DFT results

compound, symmetry, theory, isochoric heat capacity (50 K) [J/(mol K)], isochoric heat capacity (100 K) [J/(mol K)], isochoric heat capacity (200 K) [J/(mol K)], isochoric heat capacity (298 K) [J/(mol K)], isochoric heat capacity (600 K) [J/(mol K)], isochoric heat capacity (1000 K) [J/(mol K)]
RbZn4As3, "P4/mmm, tetragonal", r²SCAN, 91.2, 152.0, 184.8, 192.8, 197.6, 199.2
fergusonite YNbO4, C2/c, r²SCAN, 14.4, 46.2, 90.0, 113.4, 138.0, 145.2